Compound & Space group & System & Functional & Distance from silicon to the furthest atom in its first coordination sphere [angstrom] & ΔV/V_0 [%] \\
\hline
In4SiO8 & C2/m & at 16 GPa & r2SCAN & 1.657 & -12.86 \\